compound  symmetry  functional  remark  result
HfZrTiSe$_6$  P312  r²SCAN+D3(BJ)  -  volume of the conventional unit cell 218.2 Å³; number of formula units Z 1
Fe3Co3Pd2  Fmmm  r²SCAN  doubtful: it relaxed to a cell whose proportions differ from the given one's by over 8%  unit cell volume (32 atoms) 401.6 Å³
Ir$_4$Sb$_4$TeSe$_3$  R3  r²SCAN  -  volume of the unit cell (hexagonal axes) 746.5 Å³; number of atoms in the cell 36
tetragonal PdF$_2$  -  r²SCAN  doubtful: a missing or small moment may come from starting with too little spin, or none  volume of the unit cell 80.85 Å³; number of atoms in the cell 6; volume per atom 13.48 Å³
CuMnSe2  I-42d  r²SCAN+rVV10  -  cell volume V (Z = 4) 349.8 Å³; volume per atom 21.86 Å³
CdFeC$_2$O$_6$  R$\bar{3}$  r²SCAN  -  unit-cell volume (hexagonal axes) 315.2 Å³; number of atoms in the cell 30
Nb$_2$O$_5$  Pmmn  PBEsol  -  unit cell volume (Z = 2) 195.0 Å³; volume per atom 13.93 Å³
BiVSe4  P-6m2  PBE+D3(BJ)  -  unit-cell volume (6 atoms) 137.9 Å³
Ga$_4$N$_3$P  Pm  PBEsol  -  unit-cell volume 106.3 Å³; number of formula units Z 1
BaPbTi$_2$O$_6$  R3m  PBE  -  cell volume (hexagonal axes, Z = 3) 397.2 Å³
Pt3P4S4  R3  HSE06  -  unit cell volume (hexagonal axes) 552.8 Å³; number of atoms in the cell 33
Cs2CdNiF6  Fm-3m  B1WC  not the ground state  cell volume V (40 atoms) 629.0 Å³
ErCl$_3$  C2/m  r²SCAN+rVV10  -  cell volume V (64 atoms) 2036 Å³
AsIF8  C2/c  r²SCAN+rVV10  -  cell volume 620.8 Å³; number of atoms in the cell 40; volume per atom 15.52 Å³
ZrN  P63/mmc  r²SCAN+rVV10  -  unit cell volume (4 atoms) 49.97 Å³; volume per atom 12.49 Å³
Cs$_2$Be$_3$TeS$_3$  Cc  r²SCAN+rVV10  -  volume of the unit cell (36 atoms) 854.3 Å³